DFT results

orthorhombic Zr2GeSiTe8 (space group Pmmm) | DFT-r2SCAN | cell volume V: 380.1 Å³ | number of formula units Z: 1
tetragonal WSiC2 (space group P-4m2) | DFT-PBEsol | cell volume V (Z = 1): 46.73 Å³
rock-salt SnS (space group Fm-3m) | DFT-r2SCAN | cell volume V (Z = 4): 196.2 Å³ | volume per atom: 24.52 Å³
body-centered cubic Pd | SevenNet-0 (machine-learned potential) | cell volume V (2 atoms): 31.10 Å³
hexagonal PbSe (space group P63/mmc) | r²SCAN+rVV10 | cell volume V: 233.3 Å³ | number of formula units Z: 4 | volume per atom: 29.16 Å³
tetragonal NiIn4 (space group I4/mmm) | PET-OMat-S (machine-learned potential) | cell volume V: 228.5 Å³ | number of atoms in the cell: 10 | volume per atom: 22.85 Å³
cubic Nb4Rh4Sn3Sb (space group P-43m) | r²SCAN+rVV10 | cell volume V: 232.8 Å³ | number of atoms in the cell: 12 | volume per atom: 19.40 Å³
tetragonal Y2IrZn (space group P4/mmm) | AM05 | cell volume V: 82.46 Å³ | number of atoms in the cell: 4 | volume per atom: 20.61 Å³
Ti8SnGeN4O2 (space group Imm2) | MACE-MPA-0 (machine-learned potential) | cell volume V: 369.5 Å³ | number of formula units Z: 2
monoclinic ErBO3 (space group C2/c) | DFT-r2SCAN | cell volume V (Z = 12): 634.8 Å³
monoclinic ScInN2 (space group C2/m) | PET-OMat-S (machine-learned potential) | cell volume V: 196.7 Å³ | number of formula units Z: 4
andradite garnet Ca3Fe2Si3O12 | r²SCAN+U, at 300 K with vibrations | cell volume V (160 atoms): 1779 Å³
zinc-blende GaAs (space group F-43m) | PBE+D3 | cell volume V (8 atoms): 188.0 Å³
In2O3 (space group C2/m) | PET-OMat-S (machine-learned potential) | cell volume V: 275.7 Å³ | number of atoms in the cell: 20 | volume per atom: 13.79 Å³
trigonal PtGe (space group P-3m1) | SCAN (remark: doubtful: it relaxed to a cell whose proportions differ from the given one's by over 8%) | cell volume V: 164.3 Å³ | number of atoms in the cell: 8
monoclinic CsLa4Zn2GeAsO5 (space group P2/m) | DFT-r2SCAN | cell volume V: 573.4 Å³ | number of atoms in the cell: 28
Cu3ScTe3 (space group R-3) | DFT-r2SCAN | cell volume V (hexagonal axes): 948.4 Å³ | number of formula units Z: 6 | volume per atom: 22.58 Å³
α-CF4 (space group C2/c) | r²SCAN+D3(BJ) | cell volume V (Z = 4): 252.8 Å³
monoclinic Pb4Se3Te (space group C2/m) | r²SCAN+rVV10+SOC | cell volume V: 479.6 Å³ | number of formula units Z: 2
monoclinic Cu2IrO5 (space group C2/c) | DFT-r2SCAN | cell volume V (Z = 20): 1640 Å³ | volume per atom: 10.25 Å³
tetragonal LiSi (space group P4/mmm) | DFT-r2SCAN | cell volume V (2 atoms): 27.40 Å³
tetragonal NaZn2GaSe4 (space group I-42m) | DFT-r2SCAN | cell volume V (16 atoms): 394.4 Å³
tetrataenite (NiFe) | DFT-PBEsol | cell volume V: 21.51 Å³ | number of formula units Z: 1 | volume per atom: 10.76 Å³
trigonal AlSiSb (space group P3m1) | DFT-r2SCAN | cell volume V: 157.9 Å³ | number of formula units Z: 2